Simulation summary

DFT (r2SCAN) run on orthorhombic YPtAl4 [Cmcm] finished: Vzz(Y) = 6.16 ×10²¹ V/m², EFG asymmetry parameter η at the Y site = 0.27